{"compound": "BeHg2Mg2Te5", "space_group": "R3m, rhombohedral", "method": "PBEsol+D3(BJ)", "unit cell volume (hexagonal axes, Z = 3) [Å³]": 905.9}
{"compound": "V6Mo3Al2Zn", "space_group": "Immm, orthorhombic", "method": "MACE-MPA-0 (machine-learned potential)", "cell volume V (24 atoms) [Å³]": 338.2, "volume per atom [Å³]": 14.09}
{"compound": "Fe2PtNi6", "space_group": "C2/m", "method": "EAM (force field)", "unit-cell volume (Z = 2) [Å³]": 201.7}
{"compound": "Al2TeSe", "space_group": "R3m", "method": "r2SCAN+rVV10", "conventional cell volume (hexagonal axes) [Å³]": 337.5, "number of atoms in the cell": 12}
{"compound": "CaMgPtGe2", "space_group": "I-4m2, tetragonal", "method": "SOGGA11", "volume of the conventional unit cell [Å³]": 202.2, "number of formula units Z": 2}
{"compound": "NbW3S8", "space_group": "P-6m2, hexagonal", "method": "DFT-LDA", "unit-cell volume [Å³]": 205.6, "number of formula units Z": 1}
{"compound": "Mg4Sb2O", "space_group": "I4/mmm", "method": "GGA-PBE", "unit cell volume [Å³]": 280.6, "number of atoms in the cell": 14}
{"compound": "CsSnI3", "space_group": "C2/m, monoclinic", "method": "r2SCAN+rVV10", "cell volume [Å³]": 931.8, "number of atoms in the cell": 20}
{"compound": "CaTiO3", "space_group": "R-3c, rhombohedral", "method": "r2SCANh", "volume of the unit cell (hexagonal axes) [Å³]": 333.6, "number of formula units Z": 6}
{"compound": "Ac2BiAs", "space_group": "Fd-3m, cubic", "method": "r2SCAN+rVV10", "cell volume (Z = 16) [Å³]": 2338}
{"compound": "ZnNi4O5", "space_group": "R-3m, rhombohedral", "method": "r2SCAN+U", "unit-cell volume (hexagonal axes, Z = 3) [Å³]": 300.9}
{"compound": "Dy3U2Ru4", "space_group": "I4/mmm, tetragonal", "method": "r²SCAN", "volume of the unit cell [Å³]": 351.0, "number of formula units Z": 2, "volume per atom [Å³]": 19.50}